| formula | space group | theory | result |
|---|---|---|---|
| CoRu3As8 | P2/m | DFT (r2SCAN) | elastic constant (C11) 317 GPa; elastic constant (C12) 110 GPa; elastic constant (C13) 90.5 GPa; elastic constant (C22) 244 GPa; elastic constant (C23) 45.6 GPa; elastic constant (C33) 380 GPa |
| MgV2O6 | C2/m, monoclinic | DFT (r2SCAN) | elastic constant (C46) 3.5 GPa |
| FePSe | P21/c, monoclinic | DFT (r2SCAN) | elastic constant (C11) 311 GPa; elastic constant (C12) 48.2 GPa; elastic constant (C13) 65.6 GPa; elastic constant (C22) 370 GPa; elastic constant (C23) 52.7 GPa; elastic constant (C33) 319 GPa |
| Sr2Au2Ga | C2/c, monoclinic | DFT (r2SCAN) | elastic constant (C46) 3.0 GPa |
| CrRhTiO6 | P42nm, tetragonal | r2SCAN+U | elastic constant (C11) 291 GPa; elastic constant (C12) 220 GPa; elastic constant (C13) 176 GPa; elastic constant (C33) 420 GPa; elastic constant (C44) 116 GPa; elastic constant (C66) 229 GPa |
| Ba8In2Sn | C2/m | DFT (r2SCAN) | elastic constant (C44) 12.1 GPa; elastic constant (C55) 5.4 GPa; elastic constant (C66) 11.5 GPa; elastic constant (C15) -3.6 GPa; elastic constant (C25) -1.7 GPa; elastic constant (C35) -1.0 GPa |
| CuIn5S8 | F-43m | DFT (r2SCAN) | elastic constant (C11) 97.8 GPa; elastic constant (C12) 65.8 GPa; elastic constant (C44) 42.6 GPa |
| BiCrAsO6 | C2 | r2SCAN+U and HSE06 | elastic constant (C11) 321 GPa; elastic constant (C12) 126 GPa; elastic constant (C13) 97.5 GPa; elastic constant (C22) 308 GPa; elastic constant (C23) 92.8 GPa; elastic constant (C33) 199 GPa |